Compound; Space group; Functional; Unscreened plasma frequency [eV]; √⟨v_F²⟩ [×10⁵ m/s]; ρλ [×10⁻¹⁶ Ω m²]; Minimum unscreened plasma frequency [eV]; Highest plasma frequency ω_p in any direction [eV]; ρλ along the most favorable axis [×10⁻¹⁶ Ω m²]
CoRh6Ga; C2/m; DFT-r2SCAN; 2.73; 2.32; 16.9; 2.38; 2.96; 15.3
Ni4Ge3Si; P21/m; DFT-r2SCAN; 5.08; 6.91; 13.7; 4.63; 5.32; 11.4
La6Ru2Ga; C2/m; DFT-r2SCAN; 3.07; 3.26; 17.9; 2.85; 3.27; 16.0
Sr2YGeS5; Cmc21; DFT-r2SCAN; 2.40; 11.9; 102; 0.08; 4.15; 33.9
Sr2InGa2; P4/mbm; DFT-r2SCAN; 3.90; 4.66; 17.4; 2.08; 4.54; 13.6
Cr2MnRu; P4mm; DFT-r2SCAN; 2.21; 2.90; 35.0; 1.86; 2.36; 28.8
Sr4Ga2Bi5; P2/m; r2SCAN+rVV10; 3.28; 6.23; 30.9; 2.70; 3.76; 26.1
CaCo2B2N; I4/mmm; DFT-r2SCAN; 3.12; 3.21; 16.8; 1.96; 3.56; 12.7
SrPt2InSn; P4/nmm; DFT-r2SCAN; 4.85; 6.30; 13.7; 4.01; 5.22; 11.6
AgAu2Zn; Imm2; DFT-r2SCAN; 8.35; 12.7; 9.14; 7.75; 9.08; 7.79
LaY3Ni8; R3m; DFT-r2SCAN; 2.48; 3.19; 27.3; 2.43; 2.51; 26.6
LaV2Fe9; R-3m; DFT-r2SCAN; 2.73; 2.25; 20.7; 2.70; 2.80; 18.8